Computed values

Q: What does hybrid DFT (HSE06) give for beta′-MoO₃ (P2₁/c, #14)?
A: The lattice thermal conductivity along the a axis at 300 K from the Boltzmann transport equation with HSE06 is 7.51 W/(m·K), the bb component of the lattice thermal conductivity tensor at 300 K (BTE with HSE06 force constants) is 3.08 W/(m·K), the lattice thermal cond. κ_latt ∥ c (T = 300 K, HSE06, Boltzmann eq.) is 3.64 W/(m·K), the phonon MFP at 50% of cumulative κ_L at 300 K from the HSE06 Boltzmann transport equation is 4.1 nm, the Tr(κ_L)/3 of the isotope-pure crystal at 300 K from the phonon Boltzmann equation with HSE06 is 4.80 W/(m·K) and the four-phonon scattering rate normalized to the total rate for heat-carrying phonons at 300 K (BTE at the HSE06 level) is 15.0 %.

Q: What does hybrid DFT (HSE06) give for wurtzite-derived Mg2SbN3 (Cmc21)?
A: The lattice thermal conductivity along the a axis at 300 K from the Boltzmann transport equation with HSE06 is 38.09 W/(m·K), the bb component of the lattice thermal conductivity tensor at 300 K (BTE with HSE06 force constants) is 38.91 W/(m·K), the lattice thermal cond. κ_latt ∥ c (T = 300 K, HSE06, Boltzmann eq.) is 48.24 W/(m·K), the phonon MFP at 50% of cumulative κ_L at 300 K from the HSE06 Boltzmann transport equation is 296.6 nm, the Tr(κ_L)/3 of the isotope-pure crystal at 300 K from the phonon Boltzmann equation with HSE06 is 43.22 W/(m·K) and the four-phonon scattering rate normalized to the total rate for heat-carrying phonons at 300 K (BTE at the HSE06 level) is 2.2 %.